DFT results

When CsTbZnTeSe2 (Cmcm) is calculated with r²SCAN+rVV10 shifted to the HSE06 gap (remark: 4f levels left out), the direct absorption edge (α = 1 μm⁻¹) is 3.19 eV, the calculated energy difference ΔE (absorption onset minus band gap) is 0.53 eV, the direct absorption edge (α = 10 μm⁻¹) is 3.59 eV, the direct absorption coefficient at 589 nm is 0.00 per μm and the η$_{max}$ of an ideal 0.5 μm thick solar cell (direct transitions only) is 3.8 %.

When As$_{4}$SeS$_{2}$ (No. 166) is calculated with mBEEF (remark: doubtful: it includes the strain energy of another functional's geometry), the ΔH$_{f}$ is 0.01 eV/atom.

When substitutional Co on the Sc site (Co$_\text{Sc}$) in ScVO$_{4}$ (No. 63) (in the growth limit that most favours this defect) is calculated with r²SCAN with HSE06 band edges (remark: further charges may be stable), the formation energy in the +2 charge state with the Fermi level at the valence band maximum is -1.17 eV, the formation energy in the +1 charge state with the Fermi level at the valence band maximum is -0.61 eV, the formation energy in the 0 charge state with the Fermi level at the valence band maximum is 0.79 eV and the formation energy in the -1 charge state with the Fermi level at the valence band maximum is 3.14 eV.

When substitutional Mn on the Mg site (MnMg) in Mg$_{2}$TeSe (No. 122) is calculated with r²SCAN+rVV10 with HSE06 band edges (remark: further charges may be stable), the zero-phonon line (ZPL) for electron capture at q = +1 is 3.04 eV, the E$_{rel}$ (e⁻ capture at q = +1) is 0.31 eV, the mean phonon energy ħω for electron capture at q = +1 is 27 meV and the emission maximum assuming radiative electron capture by a center of charge +1 is 2.73 eV.

We ran DFT-r2SCAN on Ag$_{2}$ZnIn$_{2}$S$_{5}$ (No. 8) and found that its formation energy relative to the convex hull is 21 meV per atom, its E$_{coh}$ is 3.31 eV/atom and its mass per unit volume is 4.75 g cm⁻³.

When YPd$_{3}$ (No. 139) is calculated with DFT-r2SCAN, the density of electronic states at ε$_{F}$ is 0.43 per eV per atom.

We ran DFT-r2SCAN on Ca$_{2}$H$_{3}$Br (No. 164) and found that its Pugh ratio (K/G) is 1.54, its compressional wave velocity is 5.27 km/s, its transverse speed of sound is 3.11 km/s, its average sound velocity is 3.45 km/s, its Debye temperature is 416 K and its glass limit of κ$_{lat}$ is 1.1 W/mK.

We ran r²SCAN+rVV10 on NbPdTe$_{2}$ (No. 14) and found that its E$_{exfol}$ is 24.8 meV/Å^2 and its exfoliation energy E$_{exf}$ (dispersion term omitted) is 6.36 meV/Å^2.